Simulation summary

With r²SCAN+SOC, we obtain for electron carriers in AuSiAs (C2, monoclinic) (remark: The undoped crystal's own electrons and holes change the coefficient by 10 μV/K or more up to 10¹⁸ per cm³ at 600 K and up to 10¹⁹ at 900 K, and the second set's often at heavier doping and lower temperature too. Those values hang on the gap, and on giving electrons and holes the same relaxation time. r2SCAN usually makes a gap too narrow. HSE06 gives these bands a gap of 0.78 eV) a Seebeck coefficient (1e+18 cm⁻³ doping, 600 K) of -545 μV K⁻¹, a Seebeck coefficient (1e+19 cm⁻³ doping, 600 K) of -429 μV K⁻¹, a Seebeck coefficient (1e+20 cm⁻³ doping, 600 K) of -240 μV K⁻¹ and a Seebeck coefficient (1e+21 cm⁻³ doping, 600 K) of -86 μV K⁻¹.
With r²SCAN+SOC, we obtain for p-type carriers in ordered Ba0.8Ca0.2F2 (I4/m, tetragonal) (remark: The holes are so heavy that they may hop rather than move in bands, which the calculation assumes) a Seebeck coefficient (1e+18 cm⁻³ doping, 600 K) of 872 μV K⁻¹, a Seebeck coefficient (1e+19 cm⁻³ doping, 600 K) of 674 μV K⁻¹, a Seebeck coefficient (1e+20 cm⁻³ doping, 600 K) of 476 μV K⁻¹ and a Seebeck coefficient (1e+21 cm⁻³ doping, 600 K) of 277 μV K⁻¹.
Calculations on electron carriers in Ge2As2Te5 (P-3m1, trigonal) with r²SCAN+SOC (remark: The undoped crystal's own electrons and holes change the coefficient by 10 μV/K or more up to 10¹⁸ per cm³ at 300 K, up to 10¹⁹ at 600 K and up to 10²⁰ at 900 K, and the second set's often at heavier doping and lower temperature too. Those values, of which some even have their sign reversed, hang on the gap, and on giving electrons and holes the same relaxation time. r2SCAN usually makes a gap too narrow. HSE06 gives these bands a gap of 0.37 eV) yield a Seebeck coefficient (1e+18 cm⁻³ doping, 600 K) of 13 μV K⁻¹, a Seebeck coefficient (1e+19 cm⁻³ doping, 600 K) of -121 μV K⁻¹, a Seebeck coefficient (1e+20 cm⁻³ doping, 600 K) of -200 μV K⁻¹ and a Seebeck coefficient (1e+21 cm⁻³ doping, 600 K) of -103 μV K⁻¹.
Calculations on electron carriers in Bi2Sn2Te5 (P-3m1, trigonal) with HSE06+SOC yield a Seebeck coefficient (1e+18 cm⁻³ doping, 600 K) of 106 μV K⁻¹, a Seebeck coefficient (1e+19 cm⁻³ doping, 600 K) of 85 μV K⁻¹ and a Seebeck coefficient (1e+20 cm⁻³ doping, 600 K) of -50 μV K⁻¹.
Calculations on electrons in Zr3SnO8 (P-43m) with r²SCAN+SOC yield a Seebeck coefficient (1e+18 cm⁻³ doping, 600 K) of -781 μV K⁻¹, a Seebeck coefficient (1e+19 cm⁻³ doping, 600 K) of -583 μV K⁻¹, a Seebeck coefficient (1e+20 cm⁻³ doping, 600 K) of -388 μV K⁻¹ and a Seebeck coefficient (1e+21 cm⁻³ doping, 600 K) of -212 μV K⁻¹.
With HSE06+SOC, we obtain for electron carriers in Rh2(SO4)3 (R-3, rhombohedral) (remark: The electrons are so heavy that they may hop rather than move in bands, which the calculation assumes) a Seebeck coefficient (1e+18 cm⁻³ doping, 600 K) of -790 μV K⁻¹, a Seebeck coefficient (1e+19 cm⁻³ doping, 600 K) of -591 μV K⁻¹, a Seebeck coefficient (1e+20 cm⁻³ doping, 600 K) of -393 μV K⁻¹ and a Seebeck coefficient (1e+21 cm⁻³ doping, 600 K) of -193 μV K⁻¹.
With r²SCAN+SOC, we obtain for holes in Ba3ZnPtO6 (R-3c) a Seebeck coefficient (1e+18 cm⁻³ doping, 600 K) of 756 μV K⁻¹, a Seebeck coefficient (1e+19 cm⁻³ doping, 600 K) of 558 μV K⁻¹, a Seebeck coefficient (1e+20 cm⁻³ doping, 600 K) of 359 μV K⁻¹ and a Seebeck coefficient (1e+21 cm⁻³ doping, 600 K) of 153 μV K⁻¹.
With HSE06+SOC, we obtain for holes in Ag3TaTe2Se2 (Cmm2) a Seebeck coefficient (1e+18 cm⁻³ doping, 600 K) of 511 μV K⁻¹, a Seebeck coefficient (1e+19 cm⁻³ doping, 600 K) of 317 μV K⁻¹, a Seebeck coefficient (1e+20 cm⁻³ doping, 600 K) of 154 μV K⁻¹ and a Seebeck coefficient (1e+21 cm⁻³ doping, 600 K) of 81 μV K⁻¹.
With HSE06+SOC, we obtain for p-type carriers in Ag2BeSiTe4 (I-4, tetragonal) a Seebeck coefficient (1e+18 cm⁻³ doping, 600 K) of 515 μV K⁻¹, a Seebeck coefficient (1e+19 cm⁻³ doping, 600 K) of 324 μV K⁻¹, a Seebeck coefficient (1e+20 cm⁻³ doping, 600 K) of 171 μV K⁻¹ and a Seebeck coefficient (1e+21 cm⁻³ doping, 600 K) of 71 μV K⁻¹.
Calculations on electron carriers in Tl3ScF6 (Fm-3m, cubic) with HSE06+SOC yield a Seebeck coefficient (1e+18 cm⁻³ doping, 600 K) of -683 μV K⁻¹, a Seebeck coefficient (1e+19 cm⁻³ doping, 600 K) of -485 μV K⁻¹, a Seebeck coefficient (1e+20 cm⁻³ doping, 600 K) of -289 μV K⁻¹ and a Seebeck coefficient (1e+21 cm⁻³ doping, 600 K) of -106 μV K⁻¹.
With HSE06+SOC, we obtain for electrons in Ge5Te4Se (I4/mmm) a Seebeck coefficient (1e+19 cm⁻³ doping, 600 K) of -304 μV K⁻¹, a Seebeck coefficient (1e+20 cm⁻³ doping, 600 K) of -221 μV K⁻¹ and a Seebeck coefficient (1e+21 cm⁻³ doping, 600 K) of -104 μV K⁻¹.
Calculations on electrons in Ag2GaAlO4 (I-4) with HSE06+SOC yield a Seebeck coefficient (1e+18 cm⁻³ doping, 600 K) of -442 μV K⁻¹, a Seebeck coefficient (1e+19 cm⁻³ doping, 600 K) of -248 μV K⁻¹ and a Seebeck coefficient (1e+20 cm⁻³ doping, 600 K) of -90 μV K⁻¹.
Calculations on electron carriers in LiH2PO2 (C2/m, monoclinic) with r²SCAN+SOC yield a Seebeck coefficient (1e+18 cm⁻³ doping, 600 K) of -678 μV K⁻¹, a Seebeck coefficient (1e+19 cm⁻³ doping, 600 K) of -480 μV K⁻¹, a Seebeck coefficient (1e+20 cm⁻³ doping, 600 K) of -285 μV K⁻¹ and a Seebeck coefficient (1e+21 cm⁻³ doping, 600 K) of -115 μV K⁻¹.
Calculations on electron carriers in ordered Mg0.75Hg0.25S (P-43m, cubic) with r²SCAN+SOC yield a Seebeck coefficient (1e+18 cm⁻³ doping, 600 K) of -401 μV K⁻¹, a Seebeck coefficient (1e+19 cm⁻³ doping, 600 K) of -211 μV K⁻¹ and a Seebeck coefficient (1e+20 cm⁻³ doping, 600 K) of -72 μV K⁻¹.
With r²SCAN+SOC, we obtain for electron carriers in YCuOS (P4/nmm, tetragonal) a Seebeck coefficient (1e+18 cm⁻³ doping, 600 K) of -469 μV K⁻¹, a Seebeck coefficient (1e+19 cm⁻³ doping, 600 K) of -275 μV K⁻¹ and a Seebeck coefficient (1e+20 cm⁻³ doping, 600 K) of -114 μV K⁻¹.
With r²SCAN+SOC, we obtain for holes in ilmenite-type ZnGeO3 (R-3) a Seebeck coefficient (1e+18 cm⁻³ doping, 600 K) of 877 μV K⁻¹, a Seebeck coefficient (1e+19 cm⁻³ doping, 600 K) of 679 μV K⁻¹, a Seebeck coefficient (1e+20 cm⁻³ doping, 600 K) of 481 μV K⁻¹ and a Seebeck coefficient (1e+21 cm⁻³ doping, 600 K) of 284 μV K⁻¹.